Computed values

threefold vacancy in HfO2 at Δμ(O) = −3 eV by VASP (PBEsol, Makov-Payne) => thermodynamic trap depth for the first electron 1.47 eV, first-electron relaxation energy 1.08 eV, effective U 0.479 eV, E<sub>b</sub> 0.000 eV